r2SCAN+rVV10 predicts that MgCsSb (space group P4/nmm, #129) has an isochoric molar heat capacity at 50 K of 37.2 J/(mol K), an isochoric molar heat capacity at 100 K of 57.3 J/(mol K), an isochoric molar heat capacity at 200 K of 69.3 J/(mol K), an isochoric molar heat capacity at 298 K of 72.0 J/(mol K), an isochoric molar heat capacity at 600 K of 74.1 J/(mol K) and an isochoric molar heat capacity at 1000 K of 74.7 J/(mol K). r²SCAN gives TiCu2Rb2S4 (space group P42/mcm, #132) an isochoric molar heat capacity at 50 K of 75.6 J/(mol K), an isochoric molar heat capacity at 100 K of 137.7 J/(mol K), an isochoric molar heat capacity at 200 K of 189.0 J/(mol K), an isochoric molar heat capacity at 298 K of 206.1 J/(mol K), an isochoric molar heat capacity at 600 K of 219.6 J/(mol K) and an isochoric molar heat capacity at 1000 K of 222.3 J/(mol K). r²SCAN gives sodium trithiocarbonate (Na2CS3) (space group C2/c, #15) an isochoric molar heat capacity at 50 K of 44.4 J/(mol K), an isochoric molar heat capacity at 100 K of 81.0 J/(mol K), an isochoric molar heat capacity at 200 K of 110.4 J/(mol K), an isochoric molar heat capacity at 298 K of 124.2 J/(mol K), an isochoric molar heat capacity at 600 K of 141.0 J/(mol K) and an isochoric molar heat capacity at 1000 K of 146.4 J/(mol K). r2SCAN+rVV10 predicts that Sb4Te3 (space group R-3m) has an isochoric molar heat capacity at 50 K of 101.5 J/(mol K), an isochoric molar heat capacity at 100 K of 149.1 J/(mol K), an isochoric molar heat capacity at 200 K of 167.3 J/(mol K), an isochoric molar heat capacity at 298 K of 171.5 J/(mol K), an isochoric molar heat capacity at 600 K of 173.6 J/(mol K) and an isochoric molar heat capacity at 1000 K of 174.3 J/(mol K). r²SCAN gives B2 nickel beryllide (NiBe) an isochoric molar heat capacity at 50 K of 3.2 J/(mol K), an isochoric molar heat capacity at 100 K of 13.8 J/(mol K), an isochoric molar heat capacity at 200 K of 30.0 J/(mol K), an isochoric molar heat capacity at 298 K of 38.6 J/(mol K), an isochoric molar heat capacity at 600 K of 46.6 J/(mol K) and an isochoric molar heat capacity at 1000 K of 48.6 J/(mol K). r2SCAN+rVV10 gives CuBiSrSe3 (space group P21/m, #11) an isochoric molar heat capacity at 50 K of 72.6 J/(mol K), an isochoric molar heat capacity at 100 K of 120.0 J/(mol K), an isochoric molar heat capacity at 200 K of 141.0 J/(mol K), an isochoric molar heat capacity at 298 K of 145.8 J/(mol K), an isochoric molar heat capacity at 600 K of 148.8 J/(mol K) and an isochoric molar heat capacity at 1000 K of 149.4 J/(mol K). r²SCAN predicts that ZnMgO2 (space group P3m1, #156) has an isochoric molar heat capacity at 50 K of 10.4 J/(mol K), an isochoric molar heat capacity at 100 K of 28.4 J/(mol K), an isochoric molar heat capacity at 200 K of 58.8 J/(mol K), an isochoric molar heat capacity at 298 K of 76.0 J/(mol K), an isochoric molar heat capacity at 600 K of 92.8 J/(mol K) and an isochoric molar heat capacity at 1000 K of 97.2 J/(mol K). r²SCAN gives Ga2Au2Sr (space group P4/nmm, #129) an isochoric molar heat capacity at 50 K of 64.5 J/(mol K), an isochoric molar heat capacity at 100 K of 101.0 J/(mol K), an isochoric molar heat capacity at 200 K of 118.0 J/(mol K), an isochoric molar heat capacity at 298 K of 121.5 J/(mol K), an isochoric molar heat capacity at 600 K of 124.0 J/(mol K) and an isochoric molar heat capacity at 1000 K of 124.5 J/(mol K). r²SCAN gives B31 rhodium silicide (RhSi) an isochoric molar heat capacity at 50 K of 7.0 J/(mol K), an isochoric molar heat capacity at 100 K of 21.2 J/(mol K), an isochoric molar heat capacity at 200 K of 37.6 J/(mol K), an isochoric molar heat capacity at 298 K of 43.6 J/(mol K), an isochoric molar heat capacity at 600 K of 48.2 J/(mol K) and an isochoric molar heat capacity at 1000 K of 49.2 J/(mol K). r²SCAN gives Ca2TeF2 (space group I4/mmm, #139) an isochoric molar heat capacity at 50 K of 29.5 J/(mol K), an isochoric molar heat capacity at 100 K of 68.0 J/(mol K), an isochoric molar heat capacity at 200 K of 103.5 J/(mol K), an isochoric molar heat capacity at 298 K of 114.0 J/(mol K), an isochoric molar heat capacity at 600 K of 122.0 J/(mol K) and an isochoric molar heat capacity at 1000 K of 123.5 J/(mol K). r²SCAN predicts that Ba2Cu3O5 (space group Cmmm) has an isochoric molar heat capacity at 50 K of 46 J/(mol K), an isochoric molar heat capacity at 100 K of 114 J/(mol K), an isochoric molar heat capacity at 200 K of 185 J/(mol K), an isochoric molar heat capacity at 298 K of 214 J/(mol K), an isochoric molar heat capacity at 600 K of 239 J/(mol K) and an isochoric molar heat capacity at 1000 K of 246 J/(mol K). r2SCAN+rVV10 gives tsumoite (bismuth monotelluride) (BiTe) an isochoric molar heat capacity at 50 K of 32.4 J/(mol K), an isochoric molar heat capacity at 100 K of 44.2 J/(mol K), an isochoric molar heat capacity at 200 K of 48.4 J/(mol K), an isochoric molar heat capacity at 298 K of 49.2 J/(mol K), an isochoric molar heat capacity at 600 K of 49.8 J/(mol K) and an isochoric molar heat capacity at 1000 K of 49.8 J/(mol K). r2SCAN+rVV10 gives GdTlSe2 (space group R-3m, #166) an isochoric molar heat capacity at 50 K of 54.0 J/(mol K), an isochoric molar heat capacity at 100 K of 82.4 J/(mol K), an isochoric molar heat capacity at 200 K of 94.8 J/(mol K), an isochoric molar heat capacity at 298 K of 97.6 J/(mol K), an isochoric molar heat capacity at 600 K of 99.2 J/(mol K) and an isochoric molar heat capacity at 1000 K of 99.6 J/(mol K). r²SCAN predicts that Tb2Pd2Pb (space group P4/mbm) has an isochoric molar heat capacity at 50 K of 74.0 J/(mol K), an isochoric molar heat capacity at 100 K of 107.5 J/(mol K), an isochoric molar heat capacity at 200 K of 120.0 J/(mol K), an isochoric molar heat capacity at 298 K of 122.5 J/(mol K), an isochoric molar heat capacity at 600 K of 124.0 J/(mol K) and an isochoric molar heat capacity at 1000 K of 124.5 J/(mol K). r2SCAN+rVV10 gives CaCs6S4 (space group P63mc, #186) an isochoric molar heat capacity at 50 K of 155 J/(mol K), an isochoric molar heat capacity at 100 K of 221 J/(mol K), an isochoric molar heat capacity at 200 K of 257 J/(mol K), an isochoric molar heat capacity at 298 K of 266 J/(mol K), an isochoric molar heat capacity at 600 K of 273 J/(mol K) and an isochoric molar heat capacity at 1000 K of 274 J/(mol K). r²SCAN gives Ga2SiS (space group I-42d, #122) an isochoric molar heat capacity at 50 K of 22.8 J/(mol K), an isochoric molar heat capacity at 100 K of 50.0 J/(mol K), an isochoric molar heat capacity at 200 K of 78.4 J/(mol K), an isochoric molar heat capacity at 298 K of 88.8 J/(mol K), an isochoric molar heat capacity at 600 K of 96.8 J/(mol K) and an isochoric molar heat capacity at 1000 K of 98.8 J/(mol K). r²SCAN gives CuRhLa2As2O2 (space group P-4m2, #115) an isochoric molar heat capacity at 50 K of 59.2 J/(mol K), an isochoric molar heat capacity at 100 K of 116.8 J/(mol K), an isochoric molar heat capacity at 200 K of 165.6 J/(mol K), an isochoric molar heat capacity at 298 K of 182.4 J/(mol K), an isochoric molar heat capacity at 600 K of 195.2 J/(mol K) and an isochoric molar heat capacity at 1000 K of 197.6 J/(mol K). r2SCAN+rVV10 predicts that Sr2AuP (space group P21/m) has an isochoric molar heat capacity at 50 K of 46.4 J/(mol K), an isochoric molar heat capacity at 100 K of 77.6 J/(mol K), an isochoric molar heat capacity at 200 K of 93.2 J/(mol K), an isochoric molar heat capacity at 298 K of 96.8 J/(mol K), an isochoric molar heat capacity at 600 K of 98.8 J/(mol K) and an isochoric molar heat capacity at 1000 K of 99.6 J/(mol K). r²SCAN predicts that Al6B5O15F3 (space group P63/m, #176) has an isochoric molar heat capacity at 50 K of 14 J/(mol K), an isochoric molar heat capacity at 100 K of 90 J/(mol K), an isochoric molar heat capacity at 200 K of 281 J/(mol K), an isochoric molar heat capacity at 298 K of 415 J/(mol K), an isochoric molar heat capacity at 600 K of 600 J/(mol K) and an isochoric molar heat capacity at 1000 K of 670 J/(mol K). r²SCAN predicts that Ga4Ca3O9 (space group Cmm2, #35) has an isochoric molar heat capacity at 50 K of 48 J/(mol K), an isochoric molar heat capacity at 100 K of 134 J/(mol K), an isochoric molar heat capacity at 200 K of 246 J/(mol K), an isochoric molar heat capacity at 298 K of 307 J/(mol K), an isochoric molar heat capacity at 600 K of 370 J/(mol K) and an isochoric molar heat capacity at 1000 K of 387 J/(mol K). r²SCAN gives C14 Laves phase Mg2Ba an isochoric molar heat capacity at 50 K of 33.0 J/(mol K), an isochoric molar heat capacity at 100 K of 57.3 J/(mol K), an isochoric molar heat capacity at 200 K of 69.6 J/(mol K), an isochoric molar heat capacity at 298 K of 72.3 J/(mol K), an isochoric molar heat capacity at 600 K of 74.1 J/(mol K) and an isochoric molar heat capacity at 1000 K of 74.7 J/(mol K). r2SCAN+rVV10 gives BaZnCl4 (space group Pbcn) an isochoric molar heat capacity at 50 K of 61.8 J/(mol K), an isochoric molar heat capacity at 100 K of 104.4 J/(mol K), an isochoric molar heat capacity at 200 K of 133.8 J/(mol K), an isochoric molar heat capacity at 298 K of 142.2 J/(mol K), an isochoric molar heat capacity at 600 K of 147.6 J/(mol K) and an isochoric molar heat capacity at 1000 K of 148.8 J/(mol K). r²SCAN predicts that YRh2PtB (space group P4/mmm) has an isochoric molar heat capacity at 50 K of 38.0 J/(mol K), an isochoric molar heat capacity at 100 K of 75.0 J/(mol K), an isochoric molar heat capacity at 200 K of 100.0 J/(mol K), an isochoric molar heat capacity at 298 K of 110.5 J/(mol K), an isochoric molar heat capacity at 600 K of 120.5 J/(mol K) and an isochoric molar heat capacity at 1000 K of 123.0 J/(mol K). r2SCAN+U predicts that GaMn2ZnO6 (space group P1, #1) has an isochoric molar heat capacity at 50 K of 18 J/(mol K), an isochoric molar heat capacity at 100 K of 64 J/(mol K), an isochoric molar heat capacity at 200 K of 144 J/(mol K), an isochoric molar heat capacity at 298 K of 188 J/(mol K), an isochoric molar heat capacity at 600 K of 231 J/(mol K) and an isochoric molar heat capacity at 1000 K of 242 J/(mol K).